Computed values

We ran r2SCAN on the 119Sn Mössbauer spectrum of ScMgAgSn (#47) and found that its Sn Mössbauer shift δ (w.r.t. CaSnO3 or SnO2) is 1.90 mm/s, its Mössbauer quadrupole splitting of tin is -1.69 mm/s, its Sn-site Vzz is 20.0 ×10²¹ V/m² and its tin electric field gradient (EFG) asymmetry parameter is 0.33.
When the 119Sn Mössbauer spectrum of CdFeSnO4 (#74) is calculated with r2SCAN, the Sn Mössbauer shift δ (w.r.t. CaSnO3 or SnO2) is 0.38 mm/s, the Mössbauer quadrupole splitting of tin is 0.78 mm/s, the Sn-site Vzz is 8.21 ×10²¹ V/m² and the tin electric field gradient (EFG) asymmetry parameter is 0.98.